compound  symmetry  method  remark  result  observed
intermetallic Ba$_2$Sr$_2$Ag$_3$  C2/m  DFT-r2SCAN  -  convex hull distance ΔE$_{hull}$ 74 meV per atom; cohesive energy 2.49 eV/atom; DOS at E$_F$ 0.71 per eV per atom; γ$_{band}$ 11.76 mJ/(mol K²); mass per unit volume 4.44 g cm⁻³  -
zirconium niobium carbide (ZrNb$_2$C)  Cmmm  PBEsol+DMFT  -  γ 6.212 mJ/(mol K²)  -
Co2Sc3B2N3  I4/mmm  DFT-r2SCAN  -  convex hull distance ΔE$_{hull}$ 64 meV per atom; cohesive energy 6.19 eV/atom; DOS at E$_F$ 0.23 per eV per atom; γ$_{band}$ 5.4 mJ/(mol K²); mass per unit volume 5.13 g cm⁻³  -
SiTe$_2$  I$\bar{4}$2d  DFT (LDA)  doubtful: it relaxed to a cell whose proportions differ from the given one's by over 8%  frequency of the lowest Γ-point optical mode (negative values denote imaginary frequencies) 41.24 cm⁻¹; α$_V$/3 (300 K) 22.31 ×10⁻⁶ K⁻¹; mean Gruneisen parameter ⟨γ⟩ (300 K) 0.580; C$_p$(300 K) 69.96 J/(mol K); entropy at 298.15 K 122.49 J/(mol K)  -
sodium palladium sulfide (Na$_2$PdS$_2$)  Cmc2$_1$  DFT-r2SCAN  -  constant-volume heat capacity at 50 K 32.0 J/(mol K); constant-volume heat capacity at 100 K 73.5 J/(mol K); constant-volume heat capacity at 200 K 106.0 J/(mol K); constant-volume heat capacity at 298 K 115.5 J/(mol K); constant-volume heat capacity at 600 K 122.5 J/(mol K); constant-volume heat capacity at 1000 K 124.0 J/(mol K)  -
V3Se2S2  C2/m  DFT-r2SCAN  -  convex hull distance ΔE$_{hull}$ 0.0 meV per atom; cohesive energy 4.75 eV/atom; DOS at E$_F$ 0.06 per eV per atom; γ$_{band}$ 0.98 mJ/(mol K²); mass per unit volume 4.89 g cm⁻³  -
a-W$_{75}$Al$_{18}$Ta$_7$  -  DFT-r2SCAN  a learned potential made the glass; some cells are partly ordered  phonon entropy S$_{ph}$ (T = 300 K) 4.20 k_B per atom; ZPE 30.9 meV per atom  -
La6RhP2S3  C2/m  r²SCAN+rVV10  -  convex hull distance ΔE$_{hull}$ 56 meV per atom; cohesive energy 5.91 eV/atom; DOS at E$_F$ 0.43 per eV per atom; γ$_{band}$ 12.1 mJ/(mol K²); mass per unit volume 5.75 g cm⁻³  -
ordered GaSb$_{0.5}$P$_{0.5}$  P$\bar{4}$m2  r²SCAN+rVV10  -  constant-volume heat capacity at 50 K 13.6 J/(mol K); constant-volume heat capacity at 100 K 28.2 J/(mol K); constant-volume heat capacity at 200 K 41.6 J/(mol K); constant-volume heat capacity at 298 K 45.8 J/(mol K); constant-volume heat capacity at 600 K 48.8 J/(mol K); constant-volume heat capacity at 1000 K 49.4 J/(mol K)  -
intermetallic Sc$_5$Ag$_4$Al  P4/mmm  DFT-r2SCAN  -  convex hull distance ΔE$_{hull}$ 0.0 meV per atom; cohesive energy 3.83 eV/atom; DOS at E$_F$ 0.65 per eV per atom; γ$_{band}$ 15.3 mJ/(mol K²); mass per unit volume 5.72 g cm⁻³  -
barium indium plutonium oxide (Ba$_4$InPu$_3$O$_{12}$)  Im$\bar{3}$m  DFT-r2SCAN  -  convex hull distance ΔE$_{hull}$ 32 meV per atom; cohesive energy 5.79 eV/atom; DOS at E$_F$ 0.16 per eV per atom; γ$_{band}$ 7.8 mJ/(mol K²); mass per unit volume 8.06 g cm⁻³; ΔH$_f$ (incl. SOC) -3.109 eV/atom  -
intermetallic Pt$_7$In  Fm$\bar{3}$m  DFT-r2SCAN  -  convex hull distance ΔE$_{hull}$ 1 meV per atom; cohesive energy 5.49 eV/atom; DOS at E$_F$ 1.21 per eV per atom; γ$_{band}$ 22.72 mJ/(mol K²); mass per unit volume 19.55 g cm⁻³; ΔH$_f$ (incl. SOC) -0.200 eV/atom  -
calcium silver gold phosphide (Ca$_2$AgAuP$_2$)  P$\bar{6}$m2  DFT-r2SCAN  -  convex hull distance ΔE$_{hull}$ 14 meV per atom; cohesive energy 3.80 eV/atom; DOS at E$_F$ 0.012 per eV per atom; γ$_{band}$ 0.18 mJ/(mol K²); mass per unit volume 5.94 g cm⁻³; ΔH$_f$ (incl. SOC) -0.938 eV/atom  -
barium magnesium ruthenium oxide (BaMg$_2$Ru$_2$O$_7$)  I4/mmm  DFT-r2SCAN  -  convex hull distance ΔE$_{hull}$ 68 meV per atom; cohesive energy 5.24 eV/atom; DOS at E$_F$ 0.15 per eV per atom; γ$_{band}$ 4.3 mJ/(mol K²); mass per unit volume 6.05 g cm⁻³  -
V5Ru  Cmmm  DFT-r2SCAN  -  convex hull distance ΔE$_{hull}$ 10 meV per atom; cohesive energy 5.19 eV/atom; DOS at E$_F$ 0.96 per eV per atom; γ$_{band}$ 13.56 mJ/(mol K²); mass per unit volume 7.48 g cm⁻³  -
melt-quenched amorphous Ge$_{22.22}$Sb$_{22.22}$Te$_{11.11}$Se$_{44.44}$ (at.%)  -  r²SCAN+rVV10  a learned potential made the glass  phonon entropy S$_{ph}$ (T = 300 K) 5.24 k_B per atom; ZPE 23.5 meV per atom  -
KReO4  I41/a  DFT-r2SCAN  -  constant-volume heat capacity at 50 K 38.4 J/(mol K); constant-volume heat capacity at 100 K 68.4 J/(mol K); constant-volume heat capacity at 200 K 98.4 J/(mol K); constant-volume heat capacity at 298 K 113.4 J/(mol K); constant-volume heat capacity at 600 K 135.6 J/(mol K); constant-volume heat capacity at 1000 K 144.0 J/(mol K)  heat capacity 122.55 J/(mol K) (298 K)
strontium palladium tin phosphide (SrPd$_2$SnP)  Fmm2  PBEsol+DMFT  -  γ 4.065 mJ/(mol K²)  -
EuPd2Sn2  P4/nmm  DFT-r2SCAN  -  convex hull distance ΔE$_{hull}$ 0.0 meV per atom; cohesive energy 4.14 eV/atom; DOS at E$_F$ 0.63 per eV per atom; γ$_{band}$ 7.40 mJ/(mol K²); mass per unit volume 8.82 g cm⁻³; ΔH$_f$ (incl. SOC) -0.759 eV/atom  -
intermetallic ZrNiPtZn  F$\bar{4}$3m  DFT-r2SCAN  -  convex hull distance ΔE$_{hull}$ 82 meV per atom; cohesive energy 5.03 eV/atom; DOS at E$_F$ 0.40 per eV per atom; γ$_{band}$ 3.80 mJ/(mol K²); mass per unit volume 11.11 g cm⁻³; ΔH$_f$ (incl. SOC) -0.647 eV/atom  -
intermetallic SrTa$_2$Ir$_2$  I4/mmm  DFT-r2SCAN  -  convex hull distance ΔE$_{hull}$ 0.0 meV per atom; cohesive energy 6.93 eV/atom; DOS at E$_F$ 0.56 per eV per atom; γ$_{band}$ 6.55 mJ/(mol K²); mass per unit volume 13.01 g cm⁻³; ΔH$_f$ (incl. SOC) -0.549 eV/atom  -
intermetallic ZrNb$_5$  Cmmm  DFT-r2SCAN  -  convex hull distance ΔE$_{hull}$ 54 meV per atom; cohesive energy 6.25 eV/atom; DOS at E$_F$ 1.52 per eV per atom; γ$_{band}$ 21.48 mJ/(mol K²); mass per unit volume 8.21 g cm⁻³  -
yttrium silver hafnium sulfide (YAgHfS$_4$)  Imma  DFT-r2SCAN  -  constant-volume heat capacity at 50 K 49.7 J/(mol K); constant-volume heat capacity at 100 K 99.4 J/(mol K); constant-volume heat capacity at 200 K 146.3 J/(mol K); constant-volume heat capacity at 298 K 161.0 J/(mol K); constant-volume heat capacity at 600 K 170.8 J/(mol K); constant-volume heat capacity at 1000 K 173.6 J/(mol K)  -
intermetallic NdGa$_2$Al$_2$  I4/mmm  DFT-r2SCAN  -  lattice vibrational entropy at 50 K 18.0 J/(mol K); lattice vibrational entropy at 100 K 57.0 J/(mol K); lattice vibrational entropy at 200 K 122.5 J/(mol K); lattice vibrational entropy at 298 K 167.5 J/(mol K); lattice vibrational entropy at 600 K 251.5 J/(mol K); lattice vibrational entropy at 1000 K 314.5 J/(mol K)  -